Simulation summary

| Compound | Space group | Theory | Result |
|---|---|---|---|
| orthorhombic CsKSe3 | Cmc2_1 | r²SCAN+rVV10 | volume of the unit cell 682.8 Å³; number of formula units Z 4 |
| K2InVBr6 | P-1 | r²SCAN+U+rVV10 | cell volume V 321.0 Å³; number of formula units Z 1 |
| lacunar spinel GaV4Se8 | F-43m | vdW-DF2 | unit-cell volume 1184 Å³; number of formula units Z 4 |
| cubic SiO2 | P2_13 | CHGNet 0.3.0 (machine-learned potential) | volume of the conventional unit cell (Z = 8) 380.2 Å³ |
| In7N3As3Sb | Imm2 | PET-OMAD-S (machine-learned potential) | unit-cell volume (Z = 2) 635.7 Å³; volume per atom 22.70 Å³ |
| tetragonal VSn2 | I4/mcm | SevenNet-0 (machine-learned potential) | unit-cell volume (Z = 4) 246.2 Å³ |
| PtAu | Pmmn | MACE-MPA-0 (machine-learned potential) | cell volume V (4 atoms) 67.23 Å³; volume per atom 16.81 Å³ |
| orthorhombic Ag5InSnSb | Pmm2 | DFT-PBEsol | unit cell volume (Z = 1) 155.0 Å³; volume per atom 19.37 Å³ |
| monoclinic Ba2SI2 | C2/m | r²SCAN+D3(BJ) | volume of the conventional unit cell 427.8 Å³; number of formula units Z 2; volume per atom 42.78 Å³ |
| orthorhombic Sr6ZnAl | Pmmm | MACE-MPA-0 (machine-learned potential) | conventional cell volume (Z = 1) 333.5 Å³; volume per atom 41.69 Å³ |
| monoclinic MnFe | C2/m | SevenNet-0 (machine-learned potential) | unit cell volume (8 atoms) 85.23 Å³ |
| tetragonal Pd4Cu | I4/mmm | DFT-r2SCAN | cell volume V (10 atoms) 142.8 Å³; volume per atom 14.28 Å³ |
| In2GeSiO7 | Cm | MACE-MPA-0 (machine-learned potential) | cell volume (22 atoms) 284.9 Å³ |
| TaWMo2Se8 | Imm2 | GFN1-xTB (tight binding) | cell volume (Z = 2) 458.9 Å³ |
| Ce2Co15Ga2 | R-3m | DFT-r2SCAN | cell volume V (hexagonal axes, Z = 3) 742.7 Å³ |
| trigonal TaVCN | P31m | PET-OMat-S (machine-learned potential) | unit cell volume 121.4 Å³; number of formula units Z 3 |
| monoclinic ZrSe2 | P2_1/m | MS0 | cell volume V 142.8 Å³; number of atoms in the cell 6; volume per atom 23.80 Å³ |
| orthorhombic RbCuS2 | Cmcm | DFT-PBEsol | unit-cell volume (Z = 4) 498.7 Å³ |
| rhombohedral InGaSbAs | R3m | DFT-PBEsol | unit-cell volume (hexagonal axes, 12 atoms) 343.2 Å³ |
| monoclinic Cs2RbIr3S6 | Cm | TM | cell volume 522.2 Å³; number of formula units Z 2; volume per atom 21.76 Å³ |
| monoclinic C14H8I2N4 | P2_1/c | r²SCAN+rVV10 | unit cell volume (Z = 2) 752.1 Å³ |
| cubic SrZrO3 | Pm-3m | SevenNet-0 (machine-learned potential) | cell volume V (Z = 1) 73.97 Å³; volume per atom 14.79 Å³ |
| TaW3Mo4 | Pmm2 | vdW-DF2 | volume of the unit cell (8 atoms) 139.7 Å³ |
| cubic BiTi4S8 | F-43m | DFT-r2SCAN | unit cell volume (52 atoms) 1122 Å³; volume per atom 21.57 Å³ |